Mg5SeS4 (space group R-3m)
functional: r2SCAN+rVV10
cell volume V (hexagonal axes): 542.7 Å³
number of formula units Z: 3